DFT results

Rh5IrAs3(103) surface (space group I-4m2, #119), slab: large by the study of adsorption in BEEF-vdW (on RPBE's structures) → standard deviation of the hydrogen adsorption energy over the BEEF-vdW ensemble 0.13 eV, standard deviation of the sulfur adsorption energy over the BEEF-vdW ensemble 0.17 eV, BEEF-vdW ensemble uncertainty in the adsorption energy difference between H and S 0.11 eV